Simulation summary

| Compound | Symmetry | Theory | Relative volume expansion due to spin polarization [%] | Magnetic deformation parameter (ΣM) [%] |
|---|---|---|---|---|
| CoIrBeB2 | P4/nmm | r²SCAN | 0.13 | 0.03 |